Simulation summary

* GaInCu2S4 (I-4, no. 82): DFT (PBEsol) cell volume per atom 21.8 Å^3/atom
* HgCa3F8 (Pm-3m, no. 221): mBEEF cell volume per atom 14.2 Å^3/atom